DFT results

Crystal & Symmetry & System & Theory & Theoretical band gap E$_g$ [eV] \\
\hline
Mn5Cr(PO4)6 & P1 & - & r2SCAN+U & 0.74 \\
ZrGa$_2$ & P6/mmm, hexagonal & sheared by +4.5% between the [0001] and [11$\bar{2}$0] axes & r²SCAN & 0.00 \\
AgGa$_{15}$O$_{16}$F$_{16}$ & P2, monoclinic & - & HSE & 3.15 \\
Na5I4Br & I4/mmm & - & HSE & 4.77 \\
AuAsO$_4$ & C2/c, monoclinic & - & GW (G0W0 from r2SCAN) & 4.30 \\
HfNbS4 & P-3m1 & +2.4% uniaxial strain along [1-100] & HSE & 0.00 \\
Ti$_2$Nb$_3$Fe & R$\bar{3}$m, rhombohedral & - & revTPSS & 0.00 \\
CF$_4$ (carbon tetrafluoride) & Fdd2, orthorhombic & - & PBE0 & 12.46 \\